| Formula | Symmetry | Method | Result |
|---|---|---|---|
| Y3IrZn2 | P4/mmm, no. 123 | PBEsol | unit cell volume (6 atoms) 126.1 Å³; volume per atom 21.02 Å³ |
| Ta5Cr2 | C2/m, no. 12 | r²SCAN | cell volume V (Z = 2) 226.5 Å³; volume per atom 16.18 Å³ |
| Fe2Pt3Ni | P4/mmm, no. 123 | EAM (force field) | volume of the unit cell (Z = 1) 76.52 Å³; volume per atom 12.75 Å³ |
| m-lithium metazirconate | - | rigid-ion Morse (force field) | unit cell volume 242.3 Å³; number of formula units Z 4 |
| CaCl2 | Fm-3m | rSCAN | unit cell volume 298.8 Å³; number of formula units Z 4; volume per atom 24.90 Å³ |
| lanthanum calcium borate | C2, no. 5 | r²SCAN | cell volume 661.8 Å³; number of atoms in the cell 64; volume per atom 10.34 Å³ |
| Na2V3S6Te | P-62m, no. 189 | r²SCAN | volume of the unit cell 226.2 Å³; number of formula units Z 1; volume per atom 18.85 Å³ |
| Zr3Cu4Zn4 | C2/m | r²SCAN | cell volume (22 atoms) 341.9 Å³ |
| sulphur | P3_121, no. 152 | PBE+D3(BJ) | cell volume (3 atoms) 71.50 Å³ |
| LaTaO4 | Cmc21 | r²SCAN | volume of the conventional unit cell (24 atoms) 329.1 Å³ |
| Ga4N2AsSb | Pmm2, no. 25 | r²SCAN+rVV10 | unit cell volume 144.2 Å³; number of atoms in the cell 8; volume per atom 18.03 Å³ |
| K3LaU2Se6 | C2/m, no. 12 | r²SCAN+rVV10 | unit cell volume 740.9 Å³; number of atoms in the cell 24 |